At the DFT-r2SCAN level, VTi₃O₆ (No. 7) shows a unit cell volume of 206.0 Å³ and a number of formula units Z of 2.

At the DFT-r2SCAN level, SnLu₃N (No. 221) shows a unit-cell volume (Z = 1) of 100.0 Å³.